Simulation summary

r²SCAN predicts that ScZrIr6 in P4/mmm has a shear modulus of 140 GPa, an E of 360 GPa, a transverse contraction ratio of 0.28, a density ρ of 17.5 g/cm³, an incompressibility K of 276 GPa and a universal anisotropic index of 0.88.
r²SCAN gives LaMg5P4 in P-3m1 a shear modulus of 36.7 GPa, an E of 93.4 GPa, a transverse contraction ratio of 0.27, a density ρ of 3.06 g/cm³, an incompressibility K of 68.7 GPa and a universal anisotropic index of 0.46.